DFT results

rhombohedral CdHg3Se3Te (R3m), neutral point defect V_{Cd}, 32-atom simulation cell, with respect to the elemental phases; PBEsol (remark: doubtful); ΔE_f: 2.23 eV
orthorhombic HfCo5 (Cmmm); r2SCAN; magnetization M: 1.16 μB per atom
KRuTeO6 (P312), (11-20) surface, 5.2 Å film; PBEsol (remark: not the ground state; doubtful: the run may have ended in a false, metastable or unconverged electronic or spin state); E_vac − E_F: 4.38 eV
C16H16BrNO2 (P-1); r2SCAN+rVV10; average volume of carbon atoms by Bader partitioning: 8.8 Å³; average volume of hydrogen atoms by Bader partitioning: 6.5 Å³; average volume of oxygen atoms by Bader partitioning: 15.0 Å³; average volume of nitrogen atoms by Bader partitioning: 10.3 Å³; average volume of bromine atoms by Bader partitioning: 35.4 Å³
CaScO(AsO4) (C2/c), electrons; r2SCAN + SOC; absolute Seebeck coefficient S(T = 600 K) at doping level N = 1e+18 cm⁻³: -500 μV/K; absolute Seebeck coefficient S(T = 600 K) at doping level N = 1e+19 cm⁻³: -304 μV/K; absolute Seebeck coefficient S(T = 600 K) at doping level N = 1e+20 cm⁻³: -130 μV/K
monoclinic Zn2Al3 (C2/m); r2SCAN; volume-specific absorption cross-section σ_abs/V of a small sphere in H₂O (400–700 nm): 3.1 μm²/μm³; volume-specific absorption cross-section σ_abs/V of a small sphere in H₂O (700–1350 nm): 0.91 μm²/μm³
monoclinic IrSbP (P21/c), p-type carriers; HSE06 + SOC; absolute Seebeck coefficient S(T = 600 K) at doping level N = 1e+18 cm⁻³: 621 μV/K; absolute Seebeck coefficient S(T = 600 K) at doping level N = 1e+19 cm⁻³: 424 μV/K; absolute Seebeck coefficient S(T = 600 K) at doping level N = 1e+20 cm⁻³: 237 μV/K; absolute Seebeck coefficient S(T = 600 K) at doping level N = 1e+21 cm⁻³: 89 μV/K
GdAl23GeSi5O48 (Pm); r2SCAN; calculated VBM–CBM gap: 4.54 eV
AgZn6Ga5 (Pmmm); r2SCAN; volume-specific absorption cross-section σ_abs/V of a small sphere in H₂O (400–700 nm): 6.7 μm²/μm³; volume-specific absorption cross-section σ_abs/V of a small sphere in H₂O (700–1350 nm): 1.9 μm²/μm³
rhombohedral TaS2H (R3m), atomically thin sheet, 1 monolayer; LDA; cleavage energy E_cl: 0.19 J m-2
cubic Rb2SnCl6(110)/cubic Lu2Ti2O7(110) heterointerface; r2SCAN+rVV10 with HSE06 band edges; valence-band edge of Rb2SnCl6 above that of Lu2Ti2O7: -0.818 eV; conduction-band edge of Rb2SnCl6 above that of Lu2Ti2O7: -1.31 eV
cubic ordered W0.75Mo0.25 (Fm-3m); r2SCAN; bulk elastic modulus: 309 GPa